Calculated properties

- Hf2NbIr (space group P4/mmm): DFT-r2SCAN unscreened plasma energy of free electrons 4.84 eV, least unscreened plasma energy over polarisations 3.33 eV, lowest plasmon 19.38 eV, plasmonic quality −ε1/ε2 at 633 nm 0.36, sunlight absorbed by an opaque piece 37 %, daylight through a 10 nm film 29 %
- Ba$_2$Sr(PO$_4$)$_2$ (space group R$\bar{3}$m): DFT-r2SCAN hole mass (in the ab plane) 4.6 m_e, hole mass (along c) 1.8 m_e
- Y2RhSi3 (space group Fmmm): DFT-r2SCAN mean interband ε2 from 800 to 2500 nm 25
- intermetallic La$_5$PdIn$_2$ (space group Pbam): DFT-r2SCAN field gradient Vzz (Pd) 11.9 ×10²¹ V/m², field gradient's asymmetry (Pd) 0.50, quadrupole coupling size (Pd) 190 MHz, highest NQR line (Pd) 54.5 MHz, field gradient Vzz (In) 6.95 ×10²¹ V/m², field gradient's asymmetry (In) 0.22
- copper (space group Fm$\bar{3}$m), dilute Ga impurity: DFT-r2SCAN (remark: it replaces Cu) heat of solution from its element -0.36 eV, heat of solution at saturation 0.08 eV, change of volume 2.6 Å³ per solute atom, strongest binding with a neighbouring vacancy 0.15 eV
- BiFe$_2$InO$_6$ (bismuth iron indium oxide) (space group R3): r2SCAN+U mean Bader charge (Bi) 1.98 e, mean Bader charge (Fe) 1.89 e, mean Bader charge (In) 1.95 e, mean Bader charge (O) -1.29 e
- In$_{0.625}$Ga$_{0.375}$As/Al$_{0.125}$Ga$_{0.875}$As$_{0.5625}$Sb$_{0.4375}$ heterojunction, pseudomorphic on InP(001): HSE06 + SOC electron barrier from the first layer into the second 0.575 eV, hole barrier from the first layer into the second -0.268 eV, computed first layer's gap 0.536 eV, computed second layer's gap 0.843 eV
- uranium oxysulphide (space group P4/nmm): optPBE-vdW (remark: doubtful) density of states within about 0.4 eV of the Fermi level 1.720 states/eV per atom, spin polarisation near the Fermi level 91.20 %